First-principles data

[PET-OMat-S (machine-learned potential)] tetragonal LiAgScAlS4 (space group #82): unit cell volume = 356.7 Å³, number of atoms in the cell = 16